When trigonal strontium platinum neptunium oxide (SrPtNpO6) in P-31c is calculated with r²SCAN, the Pt–O nearest-neighbor distance is 2.02 angstrom, the Np–O nearest-neighbor distance is 2.08 angstrom and the Sr–O nearest-neighbor distance is 2.51 angstrom.

When cubic Rh2NbIn intermetallic in Fm-3m is calculated with r²SCAN, the real part of the dielectric constant at a wavelength of 633 nm is 14 and the Im(ε) at 633 nm is 20.

We ran SOGGA11 on monoclinic Al1 As2 Ga2 P1 in Cm and found that its formation energy per atom is -0.42 eV atom⁻¹.

We ran r²SCAN on ScMgPt4Ga2 in P4/mmm and found that its ħω_p is 6.21 eV, its RMS Fermi velocity is 9.19 ×10⁵ m/s, its λ × ρ_0 is 11.9 ×10⁻¹⁶ Ω m², its ħω_p,min is 2.29 eV, its Drude plasma energy (maximum over directions) is 7.43 eV and its ρλ product along the best axis is 8.35 ×10⁻¹⁶ Ω m².

When orthorhombic In1 O7 Sb1 Y2 in Imma is calculated with r²SCAN, the bulk modulus is 178 GPa.

We ran r²SCAN on hexagonal As2 Ca1 O6 in P63/mcm and found that its max. phonon frequency is 787 cm-1, its highest zone-center longitudinal optical phonon frequency is 787 cm-1, its average phonon frequency is 437 cm-1, its Θ_D from the first moment of the phonon DOS is 839 K, its largest gap in the vibrational density of states (VDOS) is 12 cm-1 and its ZPE is 81.3 meV/atom.

We ran r²SCAN+rVV10 on monoclinic Ba6RhAu intermetallic in C2/m and found that its dip position in the reflection spectrum is 470 nm and its reflectance at the dip minimum is 45 %.

We ran r²SCAN+rVV10 on monoclinic lanthanum silver selenide (LaAgSe2) in P21/c (temp. 300 K) and found that its median mean free path of heat-carrying phonons is 18 nm, its median phonon group velocity (heat-carrying modes) is 1.7 km/s and its median τ of heat-carrying phonons is 9.8 ps.